DFT results

formula & symmetry & functional & cell volume V (Z = 4) [Å³] \\
\hline
CaGeO3 perovskite & Pnma & MS2 & 206.4 \\